Q: What does Meep, on r²SCAN give for C3 O1 Zr4 (#65)?
A: The contrast of the mask's dense lines is 98.3 % and the mask's difference in best focus between two pitches is 5.9 nm.

Task: estimate the Meep, on r²SCAN result for LiGa (Fd-3m).
Answer: contrast of the mask's dense lines 93.7 % and mask's difference in best focus between two pitches 18.7 nm